Simulation summary

Q: What does GGA-PBEsol give for ilmenite-type O3SnZn (+0.75% shear deformation between [11-20] and [0001])?
A: The E_onset (α = 10 μm⁻¹) is 3.264 eV, the optical reflectivity at a wavelength of 589 nm is 16.54 %, the index of refraction at 589 nm is 2.366, the extinction coefficient κ (λ = 589 nm) is 0.094, the index of refraction at 193 nm is 2.282 and the extinction coefficient κ (λ = 193 nm) is 0.645.

Q: What does r²SCAN give for CuPt3Sb4Sr2 (P-4m2)?
A: The wavelength of the dip in reflectivity is 510 nm and the dip reflectivity R_dip is 33 %.

Q: What does vdW-DF3-opt1 give for F4Ta (I4/mmm) (biaxial ε∥ = -3%, (001) plane)?
A: The average volume per atom is 12.0 Å^3/atom.

Q: What does r²SCAN give for Y5Ru19P12 (P-62m)?
A: The shear modulus G is 95.0 GPa, the modulus of elasticity is 249 GPa, the Poisson's coefficient ν is 0.31, the D_calc is 8.54 g/cm3, the incompressibility K is 222 GPa and the elastic anisotropy index Aᵁ is 0.27.

Q: What does r2SCAN+D3(BJ)-ATM give for Ga substituting for Zn in CdZnSeTe (Pmn21) (1 in 8)?
A: The ΔE_sub is 1.32 eV.

Q: What does r²SCAN give for BaO4Y2 (Cmcm)?
A: The E_above_hull is 44 meV per atom, the E_coh is 6.63 eV/atom and the D_calc is 5.69 g/cm3.

Task: estimate the HSE result for MgMnSiO5 (P-1).
Answer: clamped-ion dielectric permittivity ε(∞) 4.48, refractive index n 2.12, linear birefringence 0.246, sub-gap reflectivity R 0.128 and αe 10.1 Å³ per formula unit

Q: What does r2SCAN+rVV10 with HSE06 band edges give for C(O) in litharge (OPb) (at the allowed chemical potentials that minimize its formation energy) (remark: further charges may be stable)?
A: The formation energy ΔEf with the Fermi level at the center of the bandgap is 4.27 eV.

Task: estimate the SCAN result for Ag4GaInZn2 (Cmmm) (remark: doubtful: it includes the strain energy of another functional's geometry).
Answer: ΔE_mix vs. I4/mmm Ag2ZnIn and I4/mmm Ag2ZnGa 6.951 meV per atom

Q: What does r²SCAN give for Ir4La8Rh (R-3m) (remark: metallic, and in good metals electrons carry most of the heat)?
A: The Pugh's ratio B/G is 2.38, the longitudinal sound velocity vL is 2.88 km/s, the S-wave velocity VS is 1.49 km/s, the average speed of sound is 1.67 km/s, the θD is 158 K and the κL,min is 0.33 W/(m K).

Task: estimate the r²SCAN result for AgAuLa3 (Cmcm).
Answer: average volume per atom 29.7 Å^3/atom

Q: What does r²SCAN give for CdNi4Y (F-43m) (biaxial ε∥ = +0.5%, (001) plane)?
A: The near-Fermi-level density of states (DOS, window half-width ≈ 0.2 eV) is 0.668 states/eV per atom, the strain energy Es is 0.452 meV per atom and the ⟨σ∥⟩ (tension positive) is 1.146 GPa.

Q: What does r2SCAN+U give for BaCuO2 (Pnma)?
A: The average volume per atom is 16.1 Å^3/atom.

Q: What does r2SCAN+U give for Cs2Ba2NpO6 (C2/m)?
A: The net magnetization is 0.09 μB per atom.

Q: What does HSE06 + spin-orbit coupling give for conduction electrons in AgInO8Se2 (C2/m)?
A: The maximum power factor divided by relaxation time at 300 K is 2.7 ×10¹⁰ W/(m K² s), the maximum power factor divided by relaxation time at 600 K is 7.5 ×10¹⁰ W/(m K² s) and the maximum power factor divided by relaxation time at 900 K is 13 ×10¹⁰ W/(m K² s).

Task: estimate the r²SCAN result for Cs3O8PuY3 (R-3m).
Answer: shortest Pu–O distance 2.25 Å, shortest Y–O distance 2.31 Å and shortest Cs–O distance 3.11 Å

Task: estimate the r²SCAN result for Ca4Hf4O11 (Pm) (remark: without LO-TO splitting).
Answer: highest optical phonon frequency at Γ 791 cm^-1

Q: What does r2SCAN+rVV10 give for Pm-3m Sc3InN(100) on P-3m1 BaMg2As2(10-11)?
A: The minimum interfacial distance is 2.15 Å and the interface dipole is 0.86 eV.

Task: estimate the r²SCAN result for SrCuMnGe2 (C2) (remark: not the ground state; doubtful).
Answer: average volume per atom 19.5 Å^3/atom

In the lab, bulk Ge2Pd2Sr (ThCr2Si2 type, I4/mmm) shows a band gap of 0 eV (a metal, no gap).
Task: estimate the r2SCAN+rVV10 result for Ge2Pd2Sr (100) (I4/mmm) (d_slab = 8.7 Å).
Answer: theoretical band gap 0.00 eV

Q: What does r²SCAN give for CaMg9Au3 (C2/m)?
A: The elastic tensor component C11 is 96.4 GPa, the elastic tensor component C12 is 34.9 GPa, the elastic tensor component C13 is 39.5 GPa, the elastic tensor component C22 is 82.0 GPa, the elastic tensor component C23 is 48.1 GPa and the elastic tensor component C33 is 87.9 GPa.

Q: What does r2SCAN+rVV10 give for Sb2SrTe4 (R-3m)?
A: The net magnetization is 0.00 μB per atom.

Task: estimate the r2SCAN+U shifted to the HSE06 gap result for CoFeO12Ta4 (Cmmm).
Answer: theoretical onset energy in excess of the band gap Eg 0.50 eV, lowest photon energy with direct absorption coefficient α_dir ≥ 10 μm⁻¹ 4.14 eV, direct absorption coefficient at 589 nm 0.00 per μm and photovoltaic efficiency limit of a 0.5 μm film from direct optical transitions 3.3 %

Q: What does r²SCAN give for Ag2H3N11 (P21/c)?
A: The number of electrons in occupied 4d states per Ag atom is 9.8, the band center ε_4d − E_VBM of occupied Ag states is -2.05 eV, the number of electrons in occupied 2p states per N atom is 2.8, the band center ε_2p − E_VBM of occupied N states is -4.64 eV, the number of electrons in occupied 1s states per H atom is 0.4 and the band center ε_1s − E_VBM of occupied H states is -7.38 eV.

Task: estimate the r2SCAN+U result for CaF6SnV (P-31c).
Answer: Curie temperature 1.2 K, magnetic ordering temperature in the mean-field approximation 1.4 K, Curie-Weiss temperature θCW 1.4 K, bandwidth of the spin-wave dispersion 0.38 meV, stiffness constant D in the magnon dispersion E = Dq² 2.0 meV Å² and exchange stiffness A 0.02 pJ/m

Task: estimate the r2SCAN+U result for Co3(PO4)2·H2O (P21/c).
Answer: theoretical band gap 3.41 eV

Q: What does r2SCAN + spin-orbit coupling give for hole transport in C6H6KNaO7 (P-1)?
A: The maximum power factor divided by relaxation time at 300 K is 17 ×10¹⁰ W/(m K² s).

Q: What does r²SCAN give for AgInMg2S4 (Cm)?
A: The formation energy is -1.09 eV/atom.

Q: What does HSE give for Br6K5Tl (C2/m)?
A: The theoretical direct band gap is 5.05 eV, the theoretical band gap including spin-orbit coupling is 4.72 eV and the theoretical spin-orbit-corrected direct band-gap energy is 4.72 eV.

Task: estimate the r²SCAN result for the (201) surface of Ca3V2O8 (C2/m) (ending in O over 2 O, from the bulk band edges).
Answer: surface electron affinity (EA) 3.36 eV

Q: What does r2SCAN+rVV10 give for CaMg2Bi2(0001) [P-3m1] deposited on CaIn2P2(0001) [P63/mmc]?
A: The separation work is 1.10 J m-2, the minimum interfacial distance is 2.81 Å and the interface dipole is -1.11 eV.

Task: estimate the r²SCAN result for CuF7Li3 (Cm).
Answer: EFG Vzz (Cu) -9.19 ×10²¹ V/m², electric field gradient asymmetry η at the copper nucleus 0.02, magnitude of the Cu quadrupole coupling constant 48.9 MHz and highest nuclear quadrupole resonance frequency of copper 24.4 MHz